Simulation summary

Compound & Symmetry & Theory & Worst-axis ρ_0λ [×10⁻¹⁶ Ω m²] & Current spin polarisation P [%] \\
\hline
TiMnRu₂ & P4/mmm & DFT (r2SCAN) & 12.8 & 12 \\